Computed values

LaBa2O3 (Immm) by DFT-r2SCAN => G-modulus 44.8 GPa, modulus of elasticity 115 GPa, transverse contraction ratio 0.28, density ρ 6.53 g cm⁻³, bulk modulus B 88.3 GPa, A^U 0.06
Ca2RhPtGe4 (Amm2) by DFT-r2SCAN => G-modulus 31.7 GPa, modulus of elasticity 83.2 GPa, transverse contraction ratio 0.31, density ρ 7.23 g cm⁻³, bulk modulus B 64.3 GPa, A^U 1.5